First-principles data

SevenNet-0 (machine-learned potential) predicts that cotunnite (Cl2Pb) (space group Pnma) has a unit cell volume of 336.8 Å³ and a number of atoms in the cell of 12.

DFT-r2SCAN predicts that hexagonal B4LiMn (space group P6/mmm) has a unit cell volume of 50.52 Å³, a number of atoms in the cell of 6 and a volume per atom of 8.420 Å³.